DFT results

Crystal	Symmetry	Method	Result
FeInSe2	C2/m	r2SCAN+rVV10	unit cell volume 381.6 Å³; number of formula units Z 4
Ti4Zn	I4/mmm	r2SCAN	unit cell volume (Z = 2) 165.6 Å³